Calculated properties

| compound | space group | theory | remark | result |
|---|---|---|---|---|
| amorphous BCN (atomic ratio B:C:N = 26:65:9, mass density 2.382 g cm⁻³) | - | r2SCAN+rVV10 | a learned potential made the glass | S_vib at T = 300 K 0.759 k_B per atom; zero-point energy per atom 152 meV atom⁻¹ |
| Sc3SbPO | P21/m | r2SCAN | - | energy above the ground-state hull 94 meV atom⁻¹; energy of cohesion 5.42 eV/atom; DOS at E_F 0.39 per eV per atom; γ_bare 5.46 mJ/(mol K²); mass per unit volume 4.06 g/cm3; energy of formation including the spin-orbit interaction -1.948 eV/atom |
| ordered Hf0.5Ti0.5Zn | P4/mmm | PBEsol+DMFT | - | electronic heat capacity coefficient 4.786 mJ/(mol K²) |
| Ba6AgAu3 | P21/m | r2SCAN | - | energy above the ground-state hull 24 meV atom⁻¹; energy of cohesion 3.06 eV/atom; DOS at E_F 0.64 per eV per atom; γ_bare 15.1 mJ/(mol K²); mass per unit volume 5.96 g/cm3; energy of formation including the spin-orbit interaction -0.525 eV/atom |
| Mg2FeF6 | P42/mnm | r2SCAN+U, quasi-harmonic to first order, at constant pressure, with the electrons' part, if any | - | heat capacity at constant pressure at 300 K (r2SCAN+U) 188.1 J/(mol K) |
| Ta4Al3 | P6/mmm | r2SCAN | - | energy above the ground-state hull 60 meV atom⁻¹; energy of cohesion 6.34 eV/atom; DOS at E_F 0.68 per eV per atom; γ_bare 11.20 mJ/(mol K²); mass per unit volume 11.54 g/cm3; energy of formation including the spin-orbit interaction -0.264 eV/atom |
| WNi3P5 | P21/m | PET-MAD, harmonic, on a structure that the potential relaxed and DFT didn't | - | upper-to-lower edge frequency ratio of the lowest phonon band gap (machine-learning potential, 1 if no gap) 1; zero-point energy from a machine-learned potential 47.8 meV atom⁻¹; vibrational entropy at 298 K from a machine-learning potential 213.3 J/(mol K) |
| Nb2MoSi6 | C222 | PET-OMAD-S (machine-learned potential) | - | lowest zone-center optical phonon frequency (negative if imaginary) 159.0 cm-1; average linear thermal expansion coefficient at 300 K 8.419 ppm/K; mode-averaged Grüneisen parameter at T = 300 K 1.688; heat capacity at 300 K under constant pressure 197.46 J/(mol K); third-law entropy at 298.15 K 196.38 J/(mol K) |
| Zr3Ru2Rh | P4/mmm | r2SCAN | - | energy above the ground-state hull 26 meV atom⁻¹; energy of cohesion 6.60 eV/atom; DOS at E_F 0.50 per eV per atom; γ_bare 7.02 mJ/(mol K²); mass per unit volume 9.20 g/cm3 |
| Sc4Pb2N | I4/mmm | r2SCAN | - | energy above the ground-state hull 0.0 meV atom⁻¹; energy of cohesion 4.84 eV/atom; DOS at E_F 0.65 per eV per atom; γ_bare 10.78 mJ/(mol K²); mass per unit volume 6.90 g/cm3; energy of formation including the spin-orbit interaction -1.067 eV/atom |
| CoMgIn3 | Pm-3m | PBEsol+DMFT | - | electronic heat capacity coefficient 7.540 mJ/(mol K²) |
| ReGaSi | P4/nmm | r2SCAN | - | molar heat capacity at constant volume at 50 K 11.1 J/(mol K); molar heat capacity at constant volume at 100 K 35.1 J/(mol K); molar heat capacity at constant volume at 200 K 58.5 J/(mol K); molar heat capacity at constant volume at 298 K 66.3 J/(mol K); molar heat capacity at constant volume at 600 K 72.6 J/(mol K); molar heat capacity at constant volume at 1000 K 74.1 J/(mol K) |
| ScTi2In3 | Cmmm | PBEsol+DMFT | - | electronic heat capacity coefficient 25.596 mJ/(mol K²) |
| Ca2RuPtSn4 | Amm2 | r2SCAN | - | energy above the ground-state hull 9 meV atom⁻¹; energy of cohesion 4.26 eV/atom; DOS at E_F 0.36 per eV per atom; γ_bare 6.80 mJ/(mol K²); mass per unit volume 7.85 g/cm3; energy of formation including the spin-orbit interaction -0.609 eV/atom |
| Ba4In6O13 | Iba2 | r2SCAN, harmonic, at constant volume | - | r²SCAN-calculated harmonic lattice heat capacity C_v at 298 K 485 J/(mol K) |
| Mn3Ni9Ga4 | Pm-3m | r2SCAN | - | energy above the ground-state hull 23 meV atom⁻¹; energy of cohesion 4.27 eV/atom; DOS at E_F 0.61 per eV per atom; γ_bare 22.9 mJ/(mol K²); mass per unit volume 8.56 g/cm3 |
| Ti2WRu | P4/mmm | r2SCAN | - | energy above the ground-state hull 81 meV atom⁻¹; energy of cohesion 6.28 eV/atom; DOS at E_F 0.72 per eV per atom; γ_bare 6.76 mJ/(mol K²); mass per unit volume 10.45 g/cm3; energy of formation including the spin-orbit interaction -0.371 eV/atom |
| YbSbI6 | C2 | r2SCAN+rVV10 | - | energy above the ground-state hull 1 meV atom⁻¹; energy of cohesion 2.60 eV/atom; DOS at E_F 0.88 per eV per atom; γ_bare 16.48 mJ/(mol K²); mass per unit volume 5.32 g/cm3; energy of formation including the spin-orbit interaction -0.879 eV/atom |
| Y5MgAl4 | P4/mmm | r2SCAN | - | energy above the ground-state hull 33 meV atom⁻¹; energy of cohesion 4.05 eV/atom; DOS at E_F 0.44 per eV per atom; γ_bare 10.3 mJ/(mol K²); mass per unit volume 3.96 g/cm3 |
| B2 PrMg | - | r2SCAN | - | energy above the ground-state hull 0.0 meV atom⁻¹; DOS at E_F 1.05 per eV per atom; γ_bare 4.96 mJ/(mol K²); mass per unit volume 4.54 g/cm3 |
| Co4NiPtAl6 | C2/m | PBEsol+DMFT | - | electronic heat capacity coefficient 39.66 mJ/(mol K²) |
| Co3Si | P63/mmc | PBEsol+DMFT | - | electronic heat capacity coefficient 18.992 mJ/(mol K²) |
| LaPdSn4 | Cmcm | r2SCAN | - | energy above the ground-state hull 63 meV atom⁻¹; energy of cohesion 4.03 eV/atom; DOS at E_F 0.46 per eV per atom; γ_bare 6.54 mJ/(mol K²); mass per unit volume 7.73 g/cm3; energy of formation including the spin-orbit interaction -0.520 eV/atom |
| TiCrSb | Pnma | PBEsol+DMFT | - | electronic heat capacity coefficient 22.215 mJ/(mol K²) |